With r²SCAN, we obtain for trigonal Am2O2Cl in P-3m1 an absorption cross section per unit volume of a small sphere in water from 400 to 700 nm of 6.1 μm²/μm³.
With r²SCAN, we obtain for hexagonal Hf2TaAlB8 in P6/mmm an absorption cross section per unit volume of a small sphere in water from 400 to 700 nm of 13 μm²/μm³ and an absorption cross section per unit volume of a small sphere in water from 700 to 1350 nm of 5.4 μm²/μm³.
With r²SCAN, we obtain for orthorhombic ZrRhPtAu in Pmmm an absorption cross section per unit volume of a small sphere in water from 400 to 700 nm of 6.5 μm²/μm³ and an absorption cross section per unit volume of a small sphere in water from 700 to 1350 nm of 1.5 μm²/μm³.
Calculations on tetragonal Nb5Cr4Ru in P4/mmm with r²SCAN yield an absorption cross section per unit volume of a small sphere in water from 400 to 700 nm of 8.3 μm²/μm³ and an absorption cross section per unit volume of a small sphere in water from 700 to 1350 nm of 4.2 μm²/μm³.
With r²SCAN, we obtain for orthorhombic Ca2NiPdZn in Imm2 an absorption cross section per unit volume of a small sphere in water from 400 to 700 nm of 23 μm²/μm³ and an absorption cross section per unit volume of a small sphere in water from 700 to 1350 nm of 7.4 μm²/μm³.
Calculations on FeRh4Zn2Ge in P4/mmm with r²SCAN yield an absorption cross section per unit volume of a small sphere in water from 400 to 700 nm of 11 μm²/μm³ and an absorption cross section per unit volume of a small sphere in water from 700 to 1350 nm of 4.7 μm²/μm³.
Calculations on orthorhombic ThRuHg in Cmcm with r²SCAN yield an absorption cross section per unit volume of a small sphere in water from 400 to 700 nm of 12 μm²/μm³ and an absorption cross section per unit volume of a small sphere in water from 700 to 1350 nm of 4.0 μm²/μm³.
With r²SCAN, we obtain for Zr3Cu2Zn3 in P-62m an absorption cross section per unit volume of a small sphere in water from 400 to 700 nm of 18 μm²/μm³ and an absorption cross section per unit volume of a small sphere in water from 700 to 1350 nm of 4.4 μm²/μm³.
With r²SCAN, we obtain for tetragonal Y4Mg3 in I4/mmm an absorption cross section per unit volume of a small sphere in water from 400 to 700 nm of 22 μm²/μm³ and an absorption cross section per unit volume of a small sphere in water from 700 to 1350 nm of 6.1 μm²/μm³.
Calculations on orthorhombic CaAu5In2 in Immm with r²SCAN yield an absorption cross section per unit volume of a small sphere in water from 400 to 700 nm of 21 μm²/μm³ and an absorption cross section per unit volume of a small sphere in water from 700 to 1350 nm of 3.4 μm²/μm³.
Calculations on orthorhombic MgPt2In3 in Pmc21 with r²SCAN yield an absorption cross section per unit volume of a small sphere in water from 400 to 700 nm of 15 μm²/μm³ and an absorption cross section per unit volume of a small sphere in water from 700 to 1350 nm of 4.3 μm²/μm³.
With r²SCAN, we obtain for tetragonal Mo2FeNi in P4/mmm an absorption cross section per unit volume of a small sphere in water from 400 to 700 nm of 9.5 μm²/μm³ and an absorption cross section per unit volume of a small sphere in water from 700 to 1350 nm of 3.4 μm²/μm³.
Calculations on HfVCAs in P-3m1 with r²SCAN yield an absorption cross section per unit volume of a small sphere in water from 400 to 700 nm of 15 μm²/μm³ and an absorption cross section per unit volume of a small sphere in water from 700 to 1350 nm of 4.9 μm²/μm³.
Calculations on trigonal Sc4Pt2Zn3 in P-3m1 with r²SCAN yield an absorption cross section per unit volume of a small sphere in water from 400 to 700 nm of 24 μm²/μm³ and an absorption cross section per unit volume of a small sphere in water from 700 to 1350 nm of 4.6 μm²/μm³.
Calculations on cubic Th in Im-3m with r²SCAN yield an absorption cross section per unit volume of a small sphere in water from 400 to 700 nm of 8.0 μm²/μm³ and an absorption cross section per unit volume of a small sphere in water from 700 to 1350 nm of 1.7 μm²/μm³.
With r²SCAN, we obtain for rhombohedral AgAu4Zn10 in R-3m an absorption cross section per unit volume of a small sphere in water from 400 to 700 nm of 18 μm²/μm³ and an absorption cross section per unit volume of a small sphere in water from 700 to 1350 nm of 1.7 μm²/μm³.
Calculations on orthorhombic YCu2Zn10 in Fmmm with r²SCAN yield an absorption cross section per unit volume of a small sphere in water from 400 to 700 nm of 13 μm²/μm³ and an absorption cross section per unit volume of a small sphere in water from 700 to 1350 nm of 3.9 μm²/μm³.
With r²SCAN, we obtain for Fe2Zn in I41/amd an absorption cross section per unit volume of a small sphere in water from 400 to 700 nm of 18 μm²/μm³ and an absorption cross section per unit volume of a small sphere in water from 700 to 1350 nm of 4.5 μm²/μm³.
With r²SCAN, we obtain for tetragonal Y4Sn2N in I4/mmm an absorption cross section per unit volume of a small sphere in water from 400 to 700 nm of 17 μm²/μm³ and an absorption cross section per unit volume of a small sphere in water from 700 to 1350 nm of 6.4 μm²/μm³.
With r²SCAN, we obtain for tetragonal ScPdIn2 in I4/mmm an absorption cross section per unit volume of a small sphere in water from 400 to 700 nm of 16 μm²/μm³ and an absorption cross section per unit volume of a small sphere in water from 700 to 1350 nm of 4.4 μm²/μm³.
Calculations on cubic Cu4InAl in F-43m with r²SCAN yield an absorption cross section per unit volume of a small sphere in water from 400 to 700 nm of 12 μm²/μm³ and an absorption cross section per unit volume of a small sphere in water from 700 to 1350 nm of 3.2 μm²/μm³.
With r²SCAN, we obtain for Sr2CaAl in P4/mmm an absorption cross section per unit volume of a small sphere in water from 400 to 700 nm of 49 μm²/μm³ and an absorption cross section per unit volume of a small sphere in water from 700 to 1350 nm of 6.5 μm²/μm³.
Calculations on hexagonal LaY2In6 in P6/mmm with r²SCAN yield an absorption cross section per unit volume of a small sphere in water from 400 to 700 nm of 14 μm²/μm³ and an absorption cross section per unit volume of a small sphere in water from 700 to 1350 nm of 4.7 μm²/μm³.
Calculations on monoclinic Ca5Mg4 in C2/m with r²SCAN yield an absorption cross section per unit volume of a small sphere in water from 400 to 700 nm of 46 μm²/μm³ and an absorption cross section per unit volume of a small sphere in water from 700 to 1350 nm of 4.2 μm²/μm³.